Calculated properties

Compound & Space group & Theory & Result \\
\hline
RhTa & Pnma, orthorhombic & r²SCAN & cell volume (16 atoms) 252.5 Å³ \\
RuPd3 & Pm-3m & r2SCAN+rVV10 & cell volume (4 atoms) 57.35 Å³ \\
Cu$_{2}$SrSb$_{2}$ & P4/nmm, tetragonal & r2SCAN+rVV10 & cell volume (Z = 2) 220.8 Å³ \\
Al3InNP2As & Pm & SOGGA11 & cell volume 152.2 Å³; number of atoms in the cell 8 \\
Cs2WO2S2 & C2/c & SevenNet-l3i5 (machine-learned potential) & cell volume (Z = 4) 936.8 Å³ \\
Sr$_{2}$BC$_{3}$N$_{3}$ & Cm, monoclinic & r²SCAN & cell volume (Z = 2) 301.1 Å³ \\
NiSb$_{2}$Te$_{5}$ & P$\bar{1}$, triclinic & r2SCAN+rVV10 & cell volume (64 atoms) 1917 Å³ \\
SnNb2O6 & C2/c & BEEF-vdW & cell volume (Z = 4) 490.0 Å³; volume per atom 13.61 Å³ \\
theta-TaN & P$\bar{6}$m2, hexagonal & vdW-DF3-opt2 & cell volume 21.58 Å³; number of formula units Z 1 \\
Al$_{2}$YScO$_{6}$ & I$\bar{4}$2m, tetragonal & GGA-PBEsol & cell volume (20 atoms) 193.2 Å³; volume per atom 9.658 Å³ \\
cubic BaF2 & Fm-3m & GGA-PBE & cell volume (Z = 4) 246.4 Å³ \\
Ti3Co2In & P4/mmm & r²SCAN & cell volume (Z = 1) 91.44 Å³ \\